Task: estimate the r²SCAN+rVV10 with HSE06 band edges result for a F atom occupying a Se lattice site in Zr₃Sn₂Se₈ in C2/m, No. 12 (4i site at (0.38, 0, 0.56)).
Answer: ε(1+/0) − Ev 0.90 eV and Ec − ε(1+/0) 0.00 eV

Task: estimate the r²SCAN result for NaYP2O7 in P21 (at 300 K).
Answer: κ-weighted median phonon speed 2.2 km s⁻¹

Task: estimate the HSE result for Sm₂ScTaO₇ in Imma, No. 74 (remark: 4f moments left out).
Answer: total magnetic moment per atom 0.00 μB per atom

Q: What does r²SCAN give for NaPtAlO₄ in Imma, No. 74?
A: The formation energy per atom is -1.90 eV atom⁻¹.

Task: estimate the GGA-PBEsol result for LuV₄Cu₃O₁₂ in Im-3, No. 204.
Answer: total magnetic moment per atom 0.03 μB per atom

Task: estimate the HSE result for MgGeP in P-3m1, No. 164.
Answer: calculated bandgap energy 0.00 eV

Task: estimate the HSE06+SOC result for the interface of Ga₀.₂₅In₀.₇₅As with In₀.₁₂₅Al₀.₈₇₅As₀.₆₈₇₅Sb₀.₃₁₂₅, pseudomorphic on AlAs₀.₂₅Sb₀.₇₅(001).
Answer: conduction band lineup (In0.125Al0.875As0.6875Sb0.3125 measured from Ga0.25In0.75As) 1.04 eV, valence band lineup (Ga0.25In0.75As measured from In0.125Al0.875As0.6875Sb0.3125) 0.0339 eV, calculated energy gap of Ga0.25In0.75As 0.319 eV and calculated energy gap of In₀.₁₂₅Al₀.₈₇₅As₀.₆₈₇₅Sb₀.₃₁₂₅ 1.39 eV

Q: What does r²SCAN shifted to the HSE06 gap give for RhSbSe₃ in Pnma, No. 62?
A: The calculated absorption threshold measured from the band-gap energy is 0.50 eV, the absorption threshold for vertical transitions at α = 10 μm⁻¹ is 1.61 eV, the optical absorption coefficient for vertical transitions at a wavelength of 589 nm is 47 per μm and the theoretical maximum power conversion efficiency of a 0.5 μm thick solar cell from direct absorption is 20.0 %.

Task: estimate the r²SCAN with HSE06 band edges result for a P atom occupying a Si lattice site in Ba₂Si₃O₈ in P2₁, No. 4 (under growth conditions most conducive to the defect, on the 2a site at (0.15, 0.02, 0.39)).
Answer: ΔHf (EF = E_VBM + Eg/2) 0.16 eV

Task: estimate the r²SCAN with HSE06 band edges result for a Li atom occupying a Sr lattice site in tetragonal SrSnO₃.
Answer: ZPL (e⁻ capture at q = 0) 2.49 eV, lattice relaxation energy for electron capture by the 0 charge state 1.03 eV, average phonon energy for electron capture in charge state 0 50 meV, lower bound on the Huang–Rhys factor S for electron capture in charge state 0 20.4, classical energy barrier to non-radiative electron capture by the defect in charge state 0 0.52 eV and vertical emission energy for radiative electron capture by the 0 state 1.46 eV

Q: What does r²SCAN+U give for Ba₃SrCo₄O₁₂ in Pmm2, No. 25?
A: The m*_DOS (electrons) is 19 m0, the effective density of states in the conduction band at 300 K is 2.1e+21 cm⁻³, the energy separation to the next conduction band of the same spin is 0.00 eV, the effective hole mass is 3.4 m0, the mh* (DOS) is 4.8 m0 and the effective density of states for holes at T = 300 K is 2.7e+20 cm⁻³.

Task: estimate the r²SCAN result for Nd₄SmTbTa₂N₈ in C2/m, No. 12 (remark: 4f moments left out).
Answer: total magnetic moment per atom 0.00 μB per atom

Q: What does r²SCAN+rVV10 give for amorphous As29Ga18S53 (remark: a learned potential made the glass)?
A: The cv (harmonic, 500 K) is 0.469 kJ/(kg K) and the cv (harmonic, 600 K) is 0.474 kJ/(kg K).

Q: What does r²SCAN give for Nb₅Ge₂Sb in I4/mcm, No. 140?
A: The calculated band gap with SOC is 0.00 eV.

Q: What does r²SCAN+U give for KSrNpBr₆ in P-31c, No. 163?
A: The magnetization is 0.13 T.

Q: What does HSE give for orthorhombic BaNb₂O₆ in C222₁, No. 20?
A: The electronic dielectric constant is 4.55, the refractive index n is 2.13, the birefringence is 0.088, the optical reflectivity at photon energies below Eg is 0.131 and the electronic polarizability αe is 16.1 Å³ per formula unit.